Calculated properties

Rb3TlMn2Br8 (P-3m1)
functional: HSE06 hybrid DFT
largest sphere-integrated Mn moment magnitude: 4.37 Bohr magnetons

Fe7 O16 Si4 (P2₁/c, No. 14)
functional: HSE06 hybrid DFT
largest sphere-integrated Fe moment magnitude: 4.03 Bohr magnetons
largest sphere-integrated O moment magnitude: 0.11 Bohr magnetons

Co1 Nb1 O5 Sr1 (C2/c, No. 15)
functional: HSE06 hybrid DFT
largest sphere-integrated Co moment magnitude: 2.92 Bohr magnetons
largest sphere-integrated O moment magnitude: 0.17 Bohr magnetons

As2 Cu1 F12 O4 Se2 (C2, No. 5)
functional: HSE06 hybrid DFT
largest sphere-integrated Cu moment magnitude: 0.81 Bohr magnetons